DFT results

| crystal | space group | method | result |
|---|---|---|---|
| Zn3V4Ta2N3 | C2/c | DFT (r2SCAN) | DOS(EF) (with SOC) 0.46 per eV per atom; cohesive energy per atom with spin-orbit coupling (SOC) 5.13 eV/atom |
| Y5ScSb6 | C2/m | r2SCAN+rVV10 | DOS(EF) (with SOC) 0.12 per eV per atom |
| AuPdV | C2/c | DFT (r2SCAN) | DOS(EF) (with SOC) 0.34 per eV per atom |
| AuCu4Th | F-43m | DFT (r2SCAN) | DOS(EF) (with SOC) 0.51 per eV per atom |
| Sn7Ir2Ru | Fmm2 | DFT (r2SCAN) | DOS(EF) (with SOC) 0.26 per eV per atom |
| Y4SbAs2 | Cmcm | r2SCAN+rVV10 | DOS(EF) (with SOC) 0.55 per eV per atom |
| Pu3CeP4 | Cmmm | DFT (r2SCAN) | DOS(EF) (with SOC) 1.31 per eV per atom |
| Co2RhPt3 | Cmmm | DFT (r2SCAN) | DOS(EF) (with SOC) 0.70 per eV per atom; cohesive energy per atom with spin-orbit coupling (SOC) 5.09 eV/atom |